Simulation summary

monoclinic CrMo2S4 (space group C2/c) was studied in DFT-r2SCAN, where its Cr 3d contribution to N(EF) in states per eV per Cr atom equals 0.33, its Mo 4d contribution to N(EF) in states per eV per Mo atom equals 0.17 and its S 3p contribution to N(EF) in states per eV per S atom equals 0.044. tetragonal Pd7P2Te (space group I4/mmm) was studied in DFT-r2SCAN, where its Pd 4d contribution to N(EF) in states per eV per Pd atom equals 0.40, its P 3p contribution to N(EF) in states per eV per P atom equals 0.53, its Te 5s contribution to N(EF) in states per eV per Te atom equals 0.070 and its Te 5p contribution to N(EF) in states per eV per Te atom equals 0.67.